Simulation summary

CoLi$_6$O$_4$ in P4$_2$/nmc, tetragonal, As replacing O (AsO), substitution level 1/16
functional: r²SCAN
net spin moment of the cell: 13 μB
largest spin moment on one atom: 2.587 μB